[r2SCAN meta-GGA] β-ZnB4O7: total magnetic moment per formula unit = 0.00 μB
[r²SCAN+rVV10] Tl3AsI6 (Fm-3m): total magnetic moment per formula unit = 0.00 μB